DFT results

r2SCAN meta-GGA run on V4CuGa3 (P-4m2) finished: E(lowest non-FM order) − E(FM) = -82 meV per magnetic atom